## BaBiBSe4 [P21/m]
r2SCAN+rVV10 results
m*_h,b: 0.37 m0
hole effective mass at 5° from the normal to the ab plane: 1.6 m0
effective hole mass along a direction 5° from the a axis: 2.1 m0

## La3ZnSn [C2/m]
r²SCAN results
free-carrier plasma energy without interband screening: 2.16 eV
minimum principal-axis bare plasma energy ħω_p,min: 1.89 eV
first (lowest) plasmon energy: 11.94 eV
plasmonic FOM (−Re ε/Im ε) at 633 nm: 0.12
fraction of incident sunlight absorbed by an opaque specimen: 42 %
daylight transmission at 10 nm thickness: 23 %

## rhombohedral antimony telluride [R-3m], O_Te center, Wyckoff position 3a at (0, 0, 0), chemical potentials most favourable to the defect
r2SCAN+rVV10 with HSE06 band edges results
remark: further charges may be stable
E_f(q = -2, E_F = E_VBM): 1.57 eV

## FeSb2O4 [P42/m]
r2SCAN+U shifted to the HSE06 gap results
n_o(589 nm): 2.29
refractive index along the c axis at 589 nm: 2.22

## PaHTeS [R3m]
r2SCAN+rVV10 shifted to the HSE06 gap results
n_o(589 nm): 4.66
refractive index along the c axis at 589 nm: 4.12

## La6SnAs4 [Cmcm]
r2SCAN+rVV10 results
shortest La–As bond length: 2.98 angstrom
shortest La–Sn bond length: 3.24 angstrom

## C15H14O5S [P-1]
r2SCAN+rVV10 results
ΔE(VB1–VB2): 0.28 eV

## HgZn3STe3 [P3m1], +2.4% biaxial strain in the (10-10) plane
r²SCAN results
strain energy: 8.470 meV/atom
mean biaxial stress (tension positive): 1.999 GPa

## Ba2SrRuO6 [I4/m], under biaxial strain of -0.5% in the (001) plane
HSE results
remark: not the ground state
net magnetic moment μ: 0.20 μB per atom

## Hf2Co2Si [Cmmm]
r²SCAN results
antiferromagnetic transition temperature: 401 K
mean-field critical temperature: 552 K
asymptotic Curie temperature: 199 K

## Rb2NaLiTe2 [P-4m2]
WC results
V/N: 34.4 A^3/atom

## SrPd6Sb4 [P-6m2], neutral Pd-on-Sb antisite (9-fold site), 33-atom cell, from the pure elements
GGA-PBEsol results
formation energy: 2.09 eV